Calculated properties

r2SCAN+rVV10 predicts that I8 Mg3 Rb2 [#12] has a per-atom electron population of the occupied Rb(4p) states of 6.0, a centroid of the occupied Rb 4p PDOS (E_VBM = 0) of -9.98 eV, a per-atom electron population of the occupied I(5p) states of 5.7 and a centroid of the occupied I 5p PDOS (E_VBM = 0) of -1.32 eV.
r2SCAN+U gives Ac3Cu2MnO9 [P-3m1] a per-atom electron population of the occupied Ac(5f) states of 0.4, a centroid of the occupied Ac 5f PDOS (E_VBM = 0) of -2.90 eV, a per-atom electron population of the occupied O(2p) states of 4.9 and a centroid of the occupied O 2p PDOS (E_VBM = 0) of -2.79 eV.
DFT (r2SCAN) gives Ag1 Al7 Ca2 [#115] a per-atom electron population of the occupied Ag(4d) states of 9.7, a silver 4d band centre (filled states only, Fermi level at zero) of -5.60 eV, a per-atom electron population of the occupied Al(3p) states of 2.5 and an aluminum 3p band centre (filled states only, Fermi level at zero) of -3.07 eV.
DFT (r2SCAN) predicts that Ag8 Se2 Te1 [#8] has a per-atom electron population of the occupied Se(4p) states of 4.9 and a selenium 4p band centre (filled states only, Fermi level at zero) of -3.25 eV.
DFT (r2SCAN) gives Ce4 In21 Pd10 [#12] a per-atom electron population of the occupied In(5s) states of 1.1, an indium 5s band centre (filled states only, Fermi level at zero) of -5.74 eV, a per-atom electron population of the occupied In(5p) states of 2.0 and an indium 5p band centre (filled states only, Fermi level at zero) of -3.15 eV.
DFT (r2SCAN) predicts that Ba2 F1 N1 [#141] has a per-atom electron population of the occupied Ba(5p) states of 5.9, a centroid of the occupied Ba 5p PDOS (E_VBM = 0) of -13.19 eV, a per-atom electron population of the occupied N(2p) states of 4.7, a centroid of the occupied N 2p PDOS (E_VBM = 0) of -0.98 eV, a per-atom electron population of the occupied F(2p) states of 5.7 and a centroid of the occupied F 2p PDOS (E_VBM = 0) of -6.40 eV.
DFT (r2SCAN) predicts that Rb2Al2Si3O10 [Fdd2] has a per-atom electron population of the occupied Rb(4p) states of 6.0, a centroid of the occupied Rb 4p PDOS (E_VBM = 0) of -8.56 eV, a per-atom electron population of the occupied Al(3p) states of 0.7, a centroid of the occupied Al 3p PDOS (E_VBM = 0) of -3.33 eV, a per-atom electron population of the occupied Si(3p) states of 0.9 and a centroid of the occupied Si 3p PDOS (E_VBM = 0) of -4.00 eV.
DFT (r2SCAN) gives Lu1 Pd2 Si2 [#139] a per-atom electron population of the occupied Lu(5d) states of 2.1, a lutetium 5d band centre (filled states only, Fermi level at zero) of -2.99 eV, a per-atom electron population of the occupied Lu(4f) states of 14, a lutetium 4f band centre (filled states only, Fermi level at zero) of -5.22 eV, a per-atom electron population of the occupied Pd(4d) states of 9.3 and a palladium 4d band centre (filled states only, Fermi level at zero) of -4.08 eV.
DFT (r2SCAN) predicts that Ga2 S4 Sn1 [#66] has a per-atom electron population of the occupied Sn(5s) states of 1.9, a centroid of the occupied Sn 5s PDOS (E_VBM = 0) of -5.32 eV, a per-atom electron population of the occupied Sn(5p) states of 1.4, a per-atom electron population of the occupied Ga(4s) states of 0.9, a centroid of the occupied Ga 4s PDOS (E_VBM = 0) of -7.65 eV and a per-atom electron population of the occupied Ga(4p) states of 1.7.
DFT (r2SCAN) predicts that HfZrNbAu [P4mm] has a per-atom electron population of the occupied Au(5d) states of 9.5 and a gold 5d band centre (filled states only, Fermi level at zero) of -5.41 eV.
DFT (r2SCAN) gives Pt4 Rh5 [#139] a per-atom electron population of the occupied Rh(4d) states of 8.2, a rhodium 4d band centre (filled states only, Fermi level at zero) of -2.95 eV, a per-atom electron population of the occupied Pt(5d) states of 8.8 and a platinum 5d band centre (filled states only, Fermi level at zero) of -3.88 eV.
DFT (r2SCAN) predicts that Ir1 Na1 O6 Sr2 [#14] has a per-atom electron population of the occupied Ir(5d) states of 5.8, a centroid of the occupied Ir 5d PDOS (E_VBM = 0) of -5.75 eV, a per-atom electron population of the occupied O(2p) states of 5.0 and a centroid of the occupied O 2p PDOS (E_VBM = 0) of -2.50 eV.
DFT (r2SCAN) gives Ba2 Ga3 Ni2 [#12] a per-atom electron population of the occupied Ba(5p) states of 5.9, a barium 5p band centre (filled states only, Fermi level at zero) of -14.02 eV, a per-atom electron population of the occupied Ni(3d) states of 8.9, a nickel 3d band centre (filled states only, Fermi level at zero) of -1.69 eV, a per-atom electron population of the occupied Ga(4s) states of 1.3 and a gallium 4s band centre (filled states only, Fermi level at zero) of -6.40 eV.
DFT (r2SCAN) gives Ba3 Ge1 O5 [#140] a per-atom electron population of the occupied O(2p) states of 5.2 and a centroid of the occupied O 2p PDOS (E_VBM = 0) of -2.44 eV.
r2SCAN+U gives Cu2NiIrO6 [P1] a per-atom electron population of the occupied O(2p) states of 5.0 and a centroid of the occupied O 2p PDOS (E_VBM = 0) of -3.80 eV.
r2SCAN+rVV10 predicts that Cs2NaYAt6 [Fm-3m] has a per-atom electron population of the occupied Cs(5p) states of 6.0, a centroid of the occupied Cs 5p PDOS (E_VBM = 0) of -7.99 eV, a per-atom electron population of the occupied Y(4d) states of 1.8, a centroid of the occupied Y 4d PDOS (E_VBM = 0) of -2.14 eV, a per-atom electron population of the occupied At(6p) states of 5.5 and a centroid of the occupied At 6p PDOS (E_VBM = 0) of -1.31 eV.
r2SCAN+rVV10 predicts that Br6 Eu1 Fr2 Li1 [#225] has a per-atom electron population of the occupied Eu(5d) states of 1.8, a per-atom electron population of the occupied Eu(4f) states of 6.4, a centroid of the occupied Eu 4f PDOS (E_VBM = 0) of -1.05 eV, a per-atom electron population of the occupied Br(4p) states of 5.5 and a centroid of the occupied Br 4p PDOS (E_VBM = 0) of -1.12 eV.
DFT (r2SCAN) gives Lu1 Si1 Ti1 [#129] a per-atom electron population of the occupied Si(3p) states of 3.3 and a silicon 3p band centre (filled states only, Fermi level at zero) of -2.55 eV.
DFT (r2SCAN) predicts that Ac1 Ba1 P2 Pd2 [#164] has a per-atom electron population of the occupied Ba(5p) states of 6.0, a barium 5p band centre (filled states only, Fermi level at zero) of -13.40 eV, a per-atom electron population of the occupied Ac(6d) states of 2.0, a per-atom electron population of the occupied Ac(5f) states of 0.5, an actinium 5f band centre (filled states only, Fermi level at zero) of -2.90 eV and a per-atom electron population of the occupied Pd(4d) states of 9.3.
DFT (r2SCAN) predicts that HfZrNiCu [Amm2] has a per-atom electron population of the occupied Cu(3d) states of 9.6 and a copper 3d band centre (filled states only, Fermi level at zero) of -3.92 eV.
DFT (r2SCAN) gives Fe1 Ga1 Ru2 [#123] a per-atom electron population of the occupied Ru(4d) states of 7.4, a ruthenium 4d band centre (filled states only, Fermi level at zero) of -2.43 eV, a per-atom electron population of the occupied Fe(3d) states of 6.4, an iron 3d band centre (filled states only, Fermi level at zero) of -3.38 eV, a per-atom electron population of the occupied Ga(4s) states of 1.0 and a gallium 4s band centre (filled states only, Fermi level at zero) of -7.51 eV.
r2SCAN+U predicts that Cl6 Rb1 Tl2 U1 [#146] has a per-atom electron population of the occupied Rb(4p) states of 6.0, a centroid of the occupied Rb 4p PDOS (E_VBM = 0) of -11.42 eV, a per-atom electron population of the occupied Tl(6s) states of 2.0, a centroid of the occupied Tl 6s PDOS (E_VBM = 0) of -5.32 eV, a per-atom electron population of the occupied Tl(6p) states of 0.6 and a per-atom electron population of the occupied U(6d) states of 1.6.
r2SCAN+rVV10 gives Y3NTe3 [Pnma] a per-atom electron population of the occupied Te(5p) states of 4.6 and a centroid of the occupied Te 5p PDOS (E_VBM = 0) of -2.26 eV.
DFT (r2SCAN) predicts that La14YZr [P4/mmm] has a per-atom electron population of the occupied La(5d) states of 2.4, a lanthanum 5d band centre (filled states only, Fermi level at zero) of -0.91 eV, a per-atom electron population of the occupied La(4f) states of 0.1, a lanthanum 4f band centre (filled states only, Fermi level at zero) of -0.57 eV, a per-atom electron population of the occupied Y(4d) states of 1.7 and an yttrium 4d band centre (filled states only, Fermi level at zero) of -0.76 eV.